Simulation summary

* triclinic W2Al3Ge (P1, No. 1): r2SCAN elongation of the equilibrium crystal shape 1.08, flatness of the crystal's equilibrium form 1.01, percentage of total facet area from the dominant form in the equilibrium morphology 20 %, Wulff-averaged surface energy 1.958 J/m², E_f of a 5 nm nanoparticle 0.143 eV/atom, sphericity of the equilibrium crystal shape 0.94